crystal, symmetry, functional, La 5d partial density of states at the Fermi level per eV per La atom, La 4f partial density of states at the Fermi level per eV per La atom, Si 3p partial density of states at the Fermi level per eV per Si atom, B 2p partial density of states at the Fermi level per eV per B atom
La5Si2B8, "P4/mbm, tetragonal", r2SCAN, 0.52, 0.084, 0.42, 0.15